First-principles data

## Hf2NbTe6 [C2/m], sheet, 2 layers
rVV10 results
cleavage energy: 0.42 J/m^2

## Rh₂CaP₂ [P3₂21]
r²SCAN results
mean atomic volume: 17.6 Å3/atom

## ScGeS₃ [P-31m]
r²SCAN+rVV10, without spin-orbit coupling, averaged at 300 K, over all directions results
mean hole effective mass mh*: 1.59 m0

## CrRb₂CsF₆ [P-1]
HSE06 results
largest sphere-integrated Cr moment magnitude: 2.44 Bohr magnetons

## Th₂La₂S₇ [Imm2]
r²SCAN shifted to the HSE06 gap results
index of refraction along a at a wavelength of 589 nm: 2.97
RI at 589 nm (along b): 2.93
nc(589 nm): 2.95

## AlWO₄ [C2/m]
HSE06 results
theoretical direct band gap: 2.393 eV

## In₄RuSc₅ [P4/mmm]
r²SCAN results
bulk modulus B: 80 GPa

## Hf₃Sc [Pmmn]
r²SCAN results
average volume of scandium atoms by Bader partitioning: 12.7 Å3
average volume of hafnium atoms by Bader partitioning: 26.0 Å3

## anti-Ruddlesden-Popper Ca₄P₂O(001) covered by cubic GaN(100)
r²SCAN+rVV10 results
ideal work of separation (W_sep): 3.25 J/m^2
shortest film–substrate distance: 2.24 angstrom
dipole potential step across the interface: 0.27 eV

## MoZn₂SiN₄ [Pca2₁]
r²SCAN results
formation enthalpy: -0.56 eV atom⁻¹

## SnSrO₃ [Imma], +2.25% [001]/[100] shear strain
LDA results
strain energy Es: 0.731 meV/atom
shearing stress (τ): 0.858 GPa

## TmTbRb₂Te₄ [P2/m]
r²SCAN+rVV10 shifted to the HSE06 gap results
remark: 4f levels left out
theoretical onset energy in excess of the band gap Eg: 0.93 eV
threshold energy for direct absorption of 10 per micrometer: 2.95 eV
optical absorption coefficient for vertical transitions at a wavelength of 589 nm: 0.033 per μm
limiting efficiency of a 0.5-micrometre-thick solar cell based on the direct absorption spectrum: 5.5 %

## Cu₂BaGeS₄ [P3₁21], V_Ge defect, defect formation energy minimized over growth conditions
r²SCAN with HSE06 band edges results
E_form at the VBM (q = 0): 2.43 eV
E_form at the VBM (q = -1): 3.85 eV
E_form at the VBM (q = -2): 5.23 eV

## Cmcm Hf3AlN(001) on P63mc GaN(11-20)
r²SCAN+rVV10 results
shortest film–substrate distance: 2.06 angstrom
dipole potential step across the interface: -0.462 eV

## C₂₂H₂₄CuN₄O₄ [P-1]
r²SCAN+rVV10 results
avg. Bader charge (N): -1.34 e
avg. Bader charge (H): 0.08 e
avg. Bader charge (Cu): 1.16 e
avg. Bader charge (C): 0.33 e
avg. Bader charge (O): -1.25 e

## Cs2NaVO4 [P21/m]
HSE06 results
high-frequency dielectric constant ε∞: 2.86
RI: 1.69
birefringence Δn: 0.023
sub-bandgap reflectance: 0.066
αel: 14.1 Å³ per formula unit